Simulation summary

Cd5SeS4 (space group R3m), interstitial Se
functional: r2SCAN+rVV10 with HSE06 band edges
double donor level (+2/+1) above E_v: 0.05 eV
double donor level (+2/+1) below E_c: 1.66 eV
donor level (+1/0) above E_v: 0.34 eV
donor level (+1/0) below E_c: 1.37 eV

Sc2PdAg (space group Fm-3m, no. 225), (110) slab, t_film = 4.7 Å
functional: r2SCAN+rVV10+SOC
DOS within ~0.2 eV of E_F: 0.929 states/eV per atom

Pt3Ag (space group P-6m2, no. 187)
functional: PET-MAD-S 1.6 (machine-learned potential)
formation energy from the elements: 0.00 eV/atom

TiHf2TaSi4 (space group Pmmm, no. 47), [100] axis strained uniaxially by -0.75%
functional: optB88-vdW
DOS within ~0.2 eV of E_F: 0.515 states/eV per atom

V4W3Rh (space group Pmmm, no. 47)
functional: DFT (r2SCAN)
principal component of the electric field gradient at the rhodium site: 9.49 ×10²¹ V/m²
η of the EFG at Rh: 0.31

orthorhombic BiCrO3
functional: r2SCAN+U
mean Bader charge on bismuth atoms: 1.97 e
mean Bader charge on chromium atoms: 1.87 e
mean Bader charge on oxygen atoms: -1.28 e

Sr3Al2MoO9 (space group P-3m1)
functional: DFT (r2SCAN)
linear pressure coefficient of E_g: -6.2 meV/GPa
calculated bandgap volume deformation potential α_V: 1.09 eV
calculated V(∂E_g^dir/∂V): 1.07 eV
incompressibility K: 175 GPa

NaCdNpBr6 (space group P-31c, no. 163)
functional: r2SCAN+U
formation energy from the elements: -1.59 eV/atom

SrScAu (space group P4/nmm)
functional: DFT (r2SCAN)
net spin moment: 0.20 μB/atom

Ga2NpF6 (space group P-3m1)
functional: r2SCAN+rVV10
maximum spin moment within an atomic sphere: 2.60 Bohr magnetons

RhSBr (space group F-43m, no. 216)
functional: DFT (r2SCAN)
E_hull: 2 meV/atom
cohesive energy: 3.85 eV/atom
crystal density: 5.19 g/cm3

AgScP2Se6 (space group P-31c, no. 163), antimony replacing selenium (SbSe)
functional: r2SCAN+rVV10 with HSE06 band edges
remark: further charges may be stable
unpaired-spin count for q = +3: 0.00
unpaired-spin count for q = +1: 0.00
unpaired-spin count for q = 0: 1
unpaired-spin count for q = -1: 0.00